Simulation summary

1. Pd3Ge in I4/mcm: MS1 cell volume per atom 15 Å^3/atom